hybrid DFT (HSE06) predicts that NiCr2TiO6 (space group R3) has a max. abs. magnetic moment per Cr atom (within atomic spheres) of 2.49 μB and a max. abs. magnetic moment per Ni atom (within atomic spheres) of 1.67 μB. hybrid DFT (HSE06) predicts that AgNiF4 (space group Cmmm) has a max. abs. magnetic moment per Ni atom (within atomic spheres) of 1.71 μB and a max. abs. magnetic moment per Ag atom (within atomic spheres) of 0.62 μB. hybrid DFT (HSE06) predicts that K4Mn2O7 (space group C2/m) has a max. abs. magnetic moment per Mn atom (within atomic spheres) of 1.50 μB.